Calculated properties

When potassium magnesium neptunium telluride (KMgNpTe3) (P2_1/m, no. 11) is calculated with HSE06, the computed band gap is 2.0 eV.